Calculated properties

Task: estimate the r2SCAN meta-GGA result for monoclinic Rb2Tl2CdF6 (No. 12).
Answer: electric field gradient Vzz at Rb -4.52 ×10²¹ V/m², asymmetry parameter of the electric field gradient at Rb 0.77, absolute value of the nuclear quadrupole coupling constant of rubidium 14.6 MHz, highest Rb NQR frequency 7.99 MHz, electric field gradient Vzz at Tl 9.70 ×10²¹ V/m² and asymmetry parameter of the electric field gradient at Tl 0.58